Simulation summary

Calculations on the (001) face of LaIrZn (No. 62) (12.3 Å thick film) with DFT (PBEsol) yield a density of states within about 0.2 eV of the Fermi level of 0.499 states/eV per atom.

Calculations on TmSc₂O₄I (No. 123) with DFT (PBEsol) yield a density of states within about 0.2 eV of the Fermi level of 0.678 states/eV per atom, a spin polarisation near the Fermi level of -99.99 % and a largest spin moment on one atom of 1.816 μB.

Calculations on the (101) face of CaHf₄Zn₅ (No. 123) (13.0 Å thick film) with r2SCAN+SOC yield a density of states within about 0.2 eV of the Fermi level of 0.658 states/eV per atom.

Calculations on Zr₄O₂SbS (No. 187) (with the lattice vectors of Zr₄C₂SbS) with r2SCAN meta-GGA yield a density of states within about 0.2 eV of the Fermi level of 0.580 states/eV per atom.

With DFT (PBEsol), we obtain for Sn₂Si₂CGe₃ (No. 35) (+3% [001]/[010] shear strain) a density of states within about 0.2 eV of the Fermi level of 0.213 states/eV per atom, an energy relative to the unstrained cell of 2.458 meV/atom and a shear stress of 1.207 GPa.

Calculations on CaAu₂In₂ (No. 139) with LDA (VWN) yield a density of states within about 0.2 eV of the Fermi level of 0.501 states/eV per atom.

Calculations on In₂AsSb₂P₅ (No. 119) (with the lattice vectors of In₂AsAl₂P₅) with DFT (PBEsol) yield a density of states within about 0.2 eV of the Fermi level of 0.469 states/eV per atom.

With rVV10+SOC, we obtain for L12 MnNi₃ (uniaxial [110] strain of -1%) a density of states within about 0.2 eV of the Fermi level of 1.068 states/eV per atom, a largest spin moment on one atom of 3.097 μB and a largest orbital moment on one atom, in size of 0.024 μB. Experiment gives unstrained MnNi3 (Pm-3m) an ordered moment of 3.18 μB (for Mn, ordered alloy, average Mn moment).

With HISS, we obtain for LaCd₂HgSi (No. 107) a density of states within about 0.2 eV of the Fermi level of 0.198 states/eV per atom.

Calculations on Nb₄B₂PtSe (No. 187) with DFT (PBEsol) yield a density of states within about 0.2 eV of the Fermi level of 0.447 states/eV per atom.

With DFT (PBEsol), we obtain for Cr4Mg (I4/m) a density of states within about 0.2 eV of the Fermi level of 0.852 states/eV per atom, a shear modulus (Hill average) of 55.89 GPa, a Young's modulus (Hill average) of 152.6 GPa, an elastic constant C11 of 246.5 GPa, an elastic constant C12 of 171.0 GPa and an elastic constant C13 of 126.7 GPa.

Calculations on Ru₂Ge (No. 189) with DFT (PBEsol) yield a density of states within about 0.2 eV of the Fermi level of 0.885 states/eV per atom, a shear modulus (Hill average) of 85.79 GPa, a Young's modulus (Hill average) of 230.9 GPa, an elastic constant C11 of 354.6 GPa, an elastic constant C12 of 242.6 GPa and an elastic constant C13 of 173.5 GPa.

With rev-vdW-DF2+SOC, we obtain for TaFe₂ (No. 227) a density of states within about 0.2 eV of the Fermi level of 1.260 states/eV per atom, a largest spin moment on one atom of 1.498 μB and a largest orbital moment on one atom, in size of 0.110 μB.

Calculations on HfGe2 (Cmcm) (+2% uniaxial strain along [001]) with TM yield a density of states within about 0.2 eV of the Fermi level of 0.295 states/eV per atom.

With DFT (PBEsol), we obtain for Au₂AlF₅ (No. 71) a density of states within about 0.2 eV of the Fermi level of 0.464 states/eV per atom.

With r2SCAN+rVV10, we obtain for AgHg₂AlO₄ (No. 121) a density of states within about 0.2 eV of the Fermi level of 0.256 states/eV per atom.